Formula & Space group & System & Functional & ΔE$_f$ [eV/atom] \\
\hline
Mg$_7$H$_{12}$F$_2$ & C2/m, No. 12 & - & HSE06 hybrid DFT & -0.67 \\
NH$_4$N$_5$S$_4$O & C2/m, No. 12 & - & r²SCAN+D4 & 0.06 \\
Ta$_3$BSb & Cmcm, No. 63 & spin-paired calculation & r²SCAN+rVV10 & -0.39 \\
LiZnSbO$_4$ & Imma, No. 74 & - & r²SCAN+rVV10 & -1.81 \\